DFT results

Nb2CrRh9 in P4/mmm | r2SCAN | intraband plasma frequency: 4.46 eV | square root of the mean-square Fermi velocity: 3.98 ×10⁵ m/s | ρ_0 × λ: 10.8 ×10⁻¹⁶ Ω m² | minimum plasma energy ħω_p: 3.01 eV | ħω_p (max): 5.03 eV | ρλ product along the best axis: 8.56 ×10⁻¹⁶ Ω m²
Ag2HgSiSe2S2 in C2, n-type carriers | r²SCAN + SOC (remark: The undoped crystal's own electrons and holes change the coefficient by 10 μV/K or more up to 10¹⁸ per cm³ at 900 K, and the second set's often at heavier doping and lower temperature too. Those values hang on the gap, and on giving electrons and holes the same relaxation time. r2SCAN usually makes a gap too narrow. HSE06 gives these bands a gap of 1.25 eV) | maximum S²σ/τ at 300 K: 2.7 ×10¹⁰ W/(m K² s) | maximum S²σ/τ at 600 K: 11 ×10¹⁰ W/(m K² s) | maximum S²σ/τ at 900 K: 22 ×10¹⁰ W/(m K² s)